Within DFT-r2SCAN, W4Mo5Cr [P4/mmm] is found to have a shortest Mo–Cr bond length of 2.66 angstrom and a shortest W–Mo bond length of 2.72 angstrom.